First-principles data

With r2SCAN+rVV10, we obtain for LaSn2Se4 in Cmcm a bulk resistivity times mean free path along the axis where the product is largest of 41.4 ×10⁻¹⁶ Ω m².